Computed values

## MnFe8Pd2Ni (space group Pmm2), +1.2% uniaxial strain along [001]
DFT-PBEsol results
remark: doubtful
maximum distance from Pd to its first-shell neighbors: 2.630 Å
⟨ε<sub>⊥</sub>⟩: -0.393 %